Calculated properties

crystal; space group; theory; remark; bulk modulus B0 [GPa]
monoclinic Cu₅Sn; C2/m; DFT (r2SCAN); -; 137
hexagonal Y₃FeAl₅; P-62m; SevenNet-l3i5 (machine-learned potential); not the ground state; 70